Simulation summary

r²SCAN+U run on La3NpO7 (P-1) finished: number of electrons in occupied 5f states per Np atom = 3.6, Np 5f-band center vs. VBM (occupied states) = -1.64 eV, number of electrons in occupied 2p states per O atom = 4.7, O 2p-band center vs. VBM (occupied states) = -2.76 eV
r²SCAN run on PdMo₅V₆ (Immm) finished: number of electrons in occupied 3d states per V atom = 3.8, normalized first moment of the occupied V 3d projected density of states about E_F = -1.87 eV, number of electrons in occupied 4d states per Mo atom = 5.4, normalized first moment of the occupied Mo 4d projected density of states about E_F = -2.32 eV, number of electrons in occupied 4d states per Pd atom = 9.1, normalized first moment of the occupied Pd 4d projected density of states about E_F = -4.29 eV
r²SCAN run on Au₄Pt (I4/m) finished: number of electrons in occupied 5d states per Pt atom = 9.3, normalized first moment of the occupied Pt 5d projected density of states about E_F = -2.37 eV, number of electrons in occupied 5d states per Au atom = 9.7, normalized first moment of the occupied Au 5d projected density of states about E_F = -4.27 eV
r²SCAN+rVV10 run on MgAcRbSe₃ (P2₁/m) finished: number of electrons in occupied 4p states per Rb atom = 6.0, Rb 4p-band center vs. VBM (occupied states) = -10.03 eV, number of electrons in occupied 6d states per Ac atom = 1.8, number of electrons in occupied 5f states per Ac atom = 0.5, Ac 5f-band center vs. VBM (occupied states) = -1.81 eV, number of electrons in occupied 4p states per Se atom = 5.0
r²SCAN+rVV10 run on rock-salt NdSe finished: number of electrons in occupied 5d states per Nd atom = 2.3, number of electrons in occupied 4p states per Se atom = 4.5, normalized first moment of the occupied Se 4p projected density of states about E_F = -4.84 eV
r²SCAN+U run on CrBa₂O₄ (Pnma) finished: number of electrons in occupied 5p states per Ba atom = 5.9, Ba 5p-band center vs. VBM (occupied states) = -12.47 eV, number of electrons in occupied 3d states per Cr atom = 4.0, Cr 3d-band center vs. VBM (occupied states) = -3.72 eV, number of electrons in occupied 2p states per O atom = 5.0, O 2p-band center vs. VBM (occupied states) = -3.59 eV
r²SCAN run on HfPd5Si (P4/mmm) finished: number of electrons in occupied 5d states per Hf atom = 2.7, normalized first moment of the occupied Hf 5d projected density of states about E_F = -3.88 eV, number of electrons in occupied 4d states per Pd atom = 9.3, normalized first moment of the occupied Pd 4d projected density of states about E_F = -4.06 eV, number of electrons in occupied 3p states per Si atom = 2.8, normalized first moment of the occupied Si 3p projected density of states about E_F = -4.67 eV
r²SCAN run on GaNi₄Yb (Cmmm) finished: number of electrons in occupied 4s states per Ga atom = 1.2, normalized first moment of the occupied Ga 4s projected density of states about E_F = -7.46 eV, number of electrons in occupied 4p states per Ga atom = 2.5, normalized first moment of the occupied Ga 4p projected density of states about E_F = -3.61 eV
r²SCAN run on SrAgSn (Pnma) finished: number of electrons in occupied 4d states per Ag atom = 9.8, normalized first moment of the occupied Ag 4d projected density of states about E_F = -4.80 eV, number of electrons in occupied 5s states per Sn atom = 1.7, normalized first moment of the occupied Sn 5s projected density of states about E_F = -7.14 eV, number of electrons in occupied 5p states per Sn atom = 3.7, normalized first moment of the occupied Sn 5p projected density of states about E_F = -1.70 eV
r²SCAN run on Zn₅Au₄Co (P4/mmm) finished: number of electrons in occupied 3d states per Co atom = 8.0, normalized first moment of the occupied Co 3d projected density of states about E_F = -2.24 eV, number of electrons in occupied 5d states per Au atom = 9.8, normalized first moment of the occupied Au 5d projected density of states about E_F = -5.17 eV, number of electrons in occupied 3d states per Zn atom = 10, normalized first moment of the occupied Zn 3d projected density of states about E_F = -7.82 eV
r²SCAN run on TiHf₂MgN₄ (Imma) finished: number of electrons in occupied 5d states per Hf atom = 2.2, normalized first moment of the occupied Hf 5d projected density of states about E_F = -5.06 eV, number of electrons in occupied 3d states per Ti atom = 2.5, normalized first moment of the occupied Ti 3d projected density of states about E_F = -3.58 eV, number of electrons in occupied 2p states per N atom = 4.3, normalized first moment of the occupied N 2p projected density of states about E_F = -5.03 eV
r²SCAN run on Bi₂FeHf₆ (P-62m) finished: number of electrons in occupied 6p states per Bi atom = 3.6, normalized first moment of the occupied Bi 6p projected density of states about E_F = -3.88 eV
r²SCAN+rVV10 run on GaRhBa₂ (R3m) finished: number of electrons in occupied 4p states per Ga atom = 2.4, normalized first moment of the occupied Ga 4p projected density of states about E_F = -2.24 eV
r²SCAN run on CrPdBa₂O₆ (P-3m1) finished: number of electrons in occupied 5p states per Ba atom = 5.9, Ba 5p-band center vs. VBM (occupied states) = -11.73 eV, number of electrons in occupied 4d states per Pd atom = 7.9, Pd 4d-band center vs. VBM (occupied states) = -4.88 eV, number of electrons in occupied 3d states per Cr atom = 4.0, Cr 3d-band center vs. VBM (occupied states) = -3.23 eV
r²SCAN run on FeDy₂C₄ (Ibam) finished: number of electrons in occupied 5d states per Dy atom = 1.9, normalized first moment of the occupied Dy 5d projected density of states about E_F = -3.78 eV, number of electrons in occupied 3d states per Fe atom = 6.8, normalized first moment of the occupied Fe 3d projected density of states about E_F = -2.10 eV, number of electrons in occupied 2p states per C atom = 3.2, normalized first moment of the occupied C 2p projected density of states about E_F = -4.75 eV
r²SCAN run on Ca2Rh2Zn (Immm) finished: number of electrons in occupied 4d states per Rh atom = 8.9, normalized first moment of the occupied Rh 4d projected density of states about E_F = -1.78 eV, number of electrons in occupied 3d states per Zn atom = 10, normalized first moment of the occupied Zn 3d projected density of states about E_F = -6.91 eV
r²SCAN run on In₅Bi₃S₁₂ (C2/m) finished: number of electrons in occupied 6s states per Bi atom = 1.9, Bi 6s-band center vs. VBM (occupied states) = -9.95 eV, number of electrons in occupied 6p states per Bi atom = 2.2, number of electrons in occupied 5s states per In atom = 0.9, In 5s-band center vs. VBM (occupied states) = -5.87 eV, number of electrons in occupied 5p states per In atom = 1.5
r²SCAN+rVV10 run on Sn₃Se₂S (P-3m1) finished: number of electrons in occupied 5s states per Sn atom = 1.9, normalized first moment of the occupied Sn 5s projected density of states about E_F = -6.39 eV, number of electrons in occupied 5p states per Sn atom = 1.7, number of electrons in occupied 4p states per Se atom = 4.5, normalized first moment of the occupied Se 4p projected density of states about E_F = -3.72 eV, number of electrons in occupied 3p states per S atom = 4.6
r²SCAN run on Ba4LuSbO8 (Cmmm) finished: number of electrons in occupied 5p states per Ba atom = 5.9, Ba 5p-band center vs. VBM (occupied states) = -11.15 eV, number of electrons in occupied 5d states per Lu atom = 1.4, Lu 5d-band center vs. VBM (occupied states) = -2.79 eV, number of electrons in occupied 4f states per Lu atom = 14, Lu 4f-band center vs. VBM (occupied states) = -1.76 eV
r²SCAN+U+rVV10 run on TiMnCsBr₆ (C2) finished: number of electrons in occupied 5p states per Cs atom = 6.0, Cs 5p-band center vs. VBM (occupied states) = -7.67 eV, number of electrons in occupied 3d states per Mn atom = 5.2, Mn 3d-band center vs. VBM (occupied states) = -3.57 eV, number of electrons in occupied 3d states per Ti atom = 2.4, Ti 3d-band center vs. VBM (occupied states) = -2.08 eV
r²SCAN run on Zr₂Y₂O₇ pyrochlore finished: number of electrons in occupied 4d states per Y atom = 1.1, Y 4d-band center vs. VBM (occupied states) = -2.52 eV, number of electrons in occupied 4d states per Zr atom = 1.7, Zr 4d-band center vs. VBM (occupied states) = -3.08 eV, number of electrons in occupied 2p states per O atom = 4.9, O 2p-band center vs. VBM (occupied states) = -1.93 eV
r²SCAN run on In₃AgMg₄Ba₂ (P-4m2) finished: number of electrons in occupied 5p states per Ba atom = 6.0, normalized first moment of the occupied Ba 5p projected density of states about E_F = -13.86 eV, number of electrons in occupied 4d states per Ag atom = 9.9, normalized first moment of the occupied Ag 4d projected density of states about E_F = -4.95 eV, number of electrons in occupied 5s states per In atom = 1.6, normalized first moment of the occupied In 5s projected density of states about E_F = -5.37 eV
r²SCAN run on SnIn₃ (Fm-3m) finished: number of electrons in occupied 5s states per In atom = 1.4, normalized first moment of the occupied In 5s projected density of states about E_F = -4.43 eV, number of electrons in occupied 5p states per In atom = 1.6, normalized first moment of the occupied In 5p projected density of states about E_F = -3.79 eV, number of electrons in occupied 5s states per Sn atom = 1.6, normalized first moment of the occupied Sn 5s projected density of states about E_F = -6.45 eV
r²SCAN run on Ru₅Y₂B₄ (Fmmm) finished: number of electrons in occupied 4d states per Y atom = 1.8, normalized first moment of the occupied Y 4d projected density of states about E_F = -2.49 eV, number of electrons in occupied 4d states per Ru atom = 7.3, normalized first moment of the occupied Ru 4d projected density of states about E_F = -2.66 eV, number of electrons in occupied 2p states per B atom = 2.3, normalized first moment of the occupied B 2p projected density of states about E_F = -3.66 eV
r²SCAN run on Zn₂Au₂Ni (C2/m) finished: number of electrons in occupied 3d states per Ni atom = 9.1, normalized first moment of the occupied Ni 3d projected density of states about E_F = -1.15 eV, number of electrons in occupied 5d states per Au atom = 9.8, normalized first moment of the occupied Au 5d projected density of states about E_F = -5.05 eV, number of electrons in occupied 3d states per Zn atom = 10, normalized first moment of the occupied Zn 3d projected density of states about E_F = -7.64 eV
r²SCAN run on RhNiV₂ (I4/mmm) finished: number of electrons in occupied 3d states per V atom = 3.9, normalized first moment of the occupied V 3d projected density of states about E_F = -1.91 eV, number of electrons in occupied 3d states per Ni atom = 8.8, normalized first moment of the occupied Ni 3d projected density of states about E_F = -2.27 eV, number of electrons in occupied 4d states per Rh atom = 8.2, normalized first moment of the occupied Rh 4d projected density of states about E_F = -3.53 eV
r²SCAN run on ζ′-SnAu₅ finished: number of electrons in occupied 5d states per Au atom = 9.7, normalized first moment of the occupied Au 5d projected density of states about E_F = -4.52 eV, number of electrons in occupied 5s states per Sn atom = 1.7, normalized first moment of the occupied Sn 5s projected density of states about E_F = -7.37 eV, number of electrons in occupied 5p states per Sn atom = 2.8, normalized first moment of the occupied Sn 5p projected density of states about E_F = -4.44 eV
r²SCAN+U+rVV10 run on AuMn₅Cl₁₂ (C2/m) finished: number of electrons in occupied 5d states per Au atom = 9.4, Au 5d-band center vs. VBM (occupied states) = -2.95 eV, number of electrons in occupied 3d states per Mn atom = 5.2, Mn 3d-band center vs. VBM (occupied states) = -3.08 eV, number of electrons in occupied 3p states per Cl atom = 5.6, Cl 3p-band center vs. VBM (occupied states) = -2.88 eV
r²SCAN+rVV10 run on AlInSr₂Se₅ (Cmc2₁) finished: number of electrons in occupied 5s states per In atom = 1.0, In 5s-band center vs. VBM (occupied states) = -5.49 eV, number of electrons in occupied 5p states per In atom = 1.6, number of electrons in occupied 3p states per Al atom = 1.7, number of electrons in occupied 4p states per Se atom = 4.9, Se 4p-band center vs. VBM (occupied states) = -1.71 eV
r²SCAN run on CaIn2S4 (P4122) finished: number of electrons in occupied 5s states per In atom = 0.9, In 5s-band center vs. VBM (occupied states) = -5.80 eV, number of electrons in occupied 5p states per In atom = 1.5, number of electrons in occupied 3p states per S atom = 4.9, S 3p-band center vs. VBM (occupied states) = -1.55 eV
r²SCAN run on InZnTi₃ (C2/m) finished: number of electrons in occupied 5p states per In atom = 2.8, normalized first moment of the occupied In 5p projected density of states about E_F = -2.67 eV
r²SCAN run on Er3CoSi3 (C2/m) finished: number of electrons in occupied 5d states per Er atom = 2.2, normalized first moment of the occupied Er 5d projected density of states about E_F = -2.43 eV, number of electrons in occupied 3d states per Co atom = 7.9, normalized first moment of the occupied Co 3d projected density of states about E_F = -1.97 eV, number of electrons in occupied 3p states per Si atom = 3.0, normalized first moment of the occupied Si 3p projected density of states about E_F = -3.01 eV